First-principles data

According to DFT (PBEsol), SrPtAl₂ (space group R3̄m, no. 166) has a volume of the conventional unit cell (hexagonal axes, 12 atoms) of 269.5 Å³ and a volume per atom of 22.46 Å³.

According to HISS, In₂CuAu (space group Amm2, no. 38) (remark: doubtful: it relaxed to a cell whose proportions differ from the given one's by over 8%) has a volume of the conventional unit cell (8 atoms) of 156.4 Å³ and a volume per atom of 19.55 Å³.

At the r2SCAN+U level, α-FeF₃ shows a volume of the conventional unit cell (hexagonal axes) of 307.9 Å³, a number of atoms in the cell of 24 and a volume per atom of 12.83 Å³.

At the r2SCAN+rVV10 level, double perovskite Cs₂NaScF₆ shows a volume of the conventional unit cell of 669.6 Å³, a number of formula units Z of 4 and a volume per atom of 16.74 Å³.

According to DFT (r2SCAN), PbOsF₆ (space group R3̄, no. 148) has a volume of the conventional unit cell (hexagonal axes, 24 atoms) of 386.1 Å³.

According to hybrid DFT (HSE06), CdZn₄S₂Se₃ (space group I4̄m2, no. 119) has a volume of the conventional unit cell (20 atoms) of 457.2 Å³.

At the DFT (r2SCAN) level, Ba3PdO4 (space group R-3c) shows a volume of the conventional unit cell (hexagonal axes, Z = 6) of 910.7 Å³.

According to r2SCANh, V(AsO₃)(O₂) (space group Cc, no. 9) has a volume of the conventional unit cell (Z = 4) of 441.0 Å³.